Calculated properties

We ran r2SCAN+rVV10 on Ag2HgSiTe3Se (Cm) and found that its calculated energy band gap is 0.51 eV.
When C4H12Cl4N2Pt (Cmce) is calculated with r2SCAN+rVV10, the calculated energy band gap is 2.45 eV.
We ran HSE06 on Cs2LiIr(CN)6 (Fm-3m) and found that its calculated energy band gap is 6.68 eV.
When HfPt2S2Se4 (P3m1) (at 1 GPa) is calculated with r2SCAN+D3(BJ), the calculated energy band gap is 0.27 eV.
When ZnGaAlTe4 (I-4) is calculated with HSE06, the calculated energy band gap is 1.94 eV.
We ran r2SCAN+rVV10 on Rb2BaPbBr6 (P21/c) and found that its calculated energy band gap is 4.23 eV.
When lanthanum oxyselenide (P-3m1) is calculated with optB88-vdW, the calculated energy band gap is 2.41 eV.
We ran HSE06 on HgSnGeO5 (C2/c) and found that its calculated energy band gap is 2.73 eV.
We ran r2SCANh on HfZrS4 (P2/m) and found that its calculated energy band gap is 1.74 eV.
We ran HSE06 on MoO2(TeO3) (Cc) and found that its calculated energy band gap is 3.23 eV.
We ran r2SCAN+U on ZrGeMoO6 (P42nm) and found that its calculated energy band gap is 1.50 eV.
When Ga3Al2As5 (I-4m2) is calculated with r2SCAN, the calculated energy band gap is 1.46 eV. As measured, Al0.40Ga0.60As (alloy, F-43m) has a band gap of 1.92 eV (film, 296 K, band-edge photoluminescence peak energy, composition by AES).
We ran HSE06 on Nb4Fe4Si7 (I4/mmm) and found that its calculated energy band gap is 0.00 eV.
We ran HISS on a (110) slab of Ca5Ag (P4/mmm) (8.0 Å thick layer) and found that its calculated energy band gap is 0.00 eV.
We ran HSE06 on C16H40As2N2Se6 (P-1) and found that its calculated energy band gap is 3.01 eV.
We ran HSE06 on Ag2AuSn5P6 (I-42m) and found that its calculated energy band gap is 0.97 eV.
When Ag8Zn3Sc4TiF28 (Pm) is calculated with HSE06, the calculated energy band gap is 1.10 eV.
When BaErReN4 (P21/m) is calculated with r2SCAN (remark: 4f levels left out), the calculated energy band gap is 2.47 eV.
We ran HSE06 on B5PN2Sb2 (I-4m2) and found that its calculated energy band gap is 0.92 eV.
We ran PBEsol+D3 on GaBNP (Pmc21) and found that its calculated energy band gap is 0.39 eV.
When a (100) slab of IrIn (C2/m) (6.5 Å thick layer) is calculated with HSE06, the calculated energy band gap is 0.00 eV.
We ran revPBE+D3 on Rb2Zn3(SeO3)4 (P21/c) and found that its calculated energy band gap is 4.19 eV.
When MgZn2Se3 (Cc) is calculated with DD-RSH-CAM with spin-orbit coupling, the calculated energy band gap is 3.44 eV.
We ran r2SCAN+rVV10 on Ti3IrS8 (R-3m) and found that its calculated energy band gap is 0.00 eV.